Calculated properties

[r²SCAN+U] Ni2PtNpO8 in Cmmm: energy above hull (E_hull) = 39 meV per atom, DOS at E_F = 0.13 per eV per atom, γ_band = 3.7 mJ/(mol K²), density = 8.38 g cm⁻³, N(E_F) with SOC = 0.15 per eV per atom
[PBEsol+DMFT] MnB4 in Pnnm, (010) slab, 10.7 Å thick: γ_el = 9.210 mJ/(mol K²)